First-principles data

[r2SCAN+rVV10] FrH2I in Pmmn: formation enthalpy = -0.84 eV per atom
[r²SCAN] Ti3PbC2 (titanium lead carbide) in P63/mmc, hexagonal, NSP calculation: formation enthalpy = -0.81 eV per atom